MgTiPt₆ (space group P4/mmm) / r²SCAN / average volume per atom: 15.1 A^3/atom